Task: estimate the r²SCAN+SOC result for trigonal InB2AsSb2 (P3m1).
Answer: conventional cell volume (6 atoms) 129.8 Å³

Q: What does PBEsol give for BaTa3O6 (R3m)?
A: The conventional cell volume (hexagonal axes, 30 atoms) is 365.7 Å³.

Task: estimate the rMS-RPBEl result for chalcopyrite SnZnP2 (I-42d).
Answer: conventional cell volume 368.5 Å³ and number of formula units Z 4

Task: estimate the r2SCAN result for orthorhombic ZrBaB2O6 (Pmn21).
Answer: conventional cell volume (20 atoms) 272.4 Å³

Q: What does rVV10 give for CdI2-type HfSe2?
A: The conventional cell volume is 77.36 Å³ and the number of atoms in the cell is 3.

Q: What does SevenNet-0 (machine-learned potential) give for rock-salt InSb (Fm-3m)?
A: The conventional cell volume (Z = 4) is 230.8 Å³ and the volume per atom is 28.85 Å³.

Q: What does r2SCAN give for tetragonal MnCrV2 (P4/mmm)?
A: The conventional cell volume (Z = 1) is 50.84 Å³.

Q: What does CHGNet 0.3.0 (machine-learned potential) give for tetragonal TlGaFe6 (P4/mmm) (remark: doubtful: it relaxed to a cell whose proportions differ from the given one's by over 8%)?
A: The conventional cell volume is 107.5 Å³ and the number of formula units Z is 1.

Task: estimate the r2SCAN result for Ta3Nb2Ge4 (P21/c).
Answer: conventional cell volume (18 atoms) 303.7 Å³

Q: What does MACE-MPA-0 (machine-learned potential) give for hexagonal Cu2Ag (P63/mmc)?
A: The conventional cell volume is 85.57 Å³, the number of formula units Z is 2 and the volume per atom is 14.26 Å³.

Task: estimate the LDA result for hexagonal SnCdCa (P-62m).
Answer: conventional cell volume (Z = 3) 221.2 Å³

Task: estimate the MACE-MPA-0 (machine-learned potential) result for hexagonal HfMoTiC (P63mc).
Answer: conventional cell volume (Z = 2) 118.9 Å³ and volume per atom 14.86 Å³

Task: estimate the PBE result for Cs3Mo2F9 (R3m).
Answer: conventional cell volume (hexagonal axes, 42 atoms) 873.6 Å³

Task: estimate the rVV10 result for CdSiP2 (P3m1).
Answer: conventional cell volume 90.00 Å³ and number of formula units Z 1

Task: estimate the HSE06 result for Sc2SeS2 (Immm).
Answer: conventional cell volume (10 atoms) 228.0 Å³

Q: What does HSE06 give for monoclinic Ga2Cu2Se3S (C2)?
A: The conventional cell volume is 341.0 Å³, the number of formula units Z is 2 and the volume per atom is 21.31 Å³.